With r2SCAN+rVV10, we obtain for a free-standing 2D crystal of MoO₂Cl₂ (molybdenum dichloride dioxide) (space group Pmc2₁, #26) (1 monolayer) a cleaving energy of 0.1 J/m^2.
Calculations on a free-standing 2D crystal of F₈MgNi₃ (space group R-3m, #166) (2-layer stack) with r2SCAN+rVV10 yield a cleaving energy of 0.3 J/m^2.
Calculations on a free-standing 2D crystal of BiIMgSr (space group R-3m, #166) (2-layer stack) with r2SCAN+D3(BJ) yield a cleaving energy of 0.2 J/m^2.
With MACE-MPA-0+D3(BJ) (machine-learned potential), we obtain for a free-standing 2D crystal of BiI₂O₂Y (space group P4mm, #99) (3-layer stack) a cleaving energy of 0.3 J/m^2.